Task: estimate the DFT-PBEsol result for tetragonal Al2SSe2 (No. 109).
Answer: lowest q = 0 optical phonon frequency ν_opt (minus sign if imaginary) 62.77 cm⁻¹, mean clamped-ion dielectric constant 4.858, average κ_L at 300 K 2.884 W/(m·K), phonon thermal conductivity perpendicular to the c-axis at 300 K 2.996 W/(m·K), direction-averaged lattice contribution to the thermal conductivity at 300 K with every element isotopically pure 2.914 W/(m·K) and long-wavelength refractive index n_∞ averaged over polarisation directions 2.204

Q: What does LAK give for trigonal HgPb5SeTe5 (No. 156) (remark: doubtful)?
A: The average electron effective mass is 0.18 m₀.